Simulation summary

Formula; Theory; Result
half-Heusler TiRhSb; r2SCAN with spin-orbit coupling; "Δ_SO (r2SCAN+SOC) 0.135 eV; valence-band-edge spin splitting calculated with r²SCAN 0.000 meV; CBM spin splitting (r2SCAN) 0.000 meV; CBM Rashba splitting parameter calculated with r²SCAN 0.01 eV Å; ΔE_valley (VBM, r2SCAN) 0.000 meV"
fluorite-type HgF₂; r2SCAN with spin-orbit coupling; "Δ_SO (r2SCAN+SOC) 0.483 eV; valence-band-edge spin splitting calculated with r²SCAN 0.000 meV; Rashba spin-orbit coupling strength at the top of the valence band in r2SCAN 0.00 eV Å; CBM spin splitting (r2SCAN) 0.000 meV; CBM Rashba splitting parameter calculated with r²SCAN 0.00 eV Å"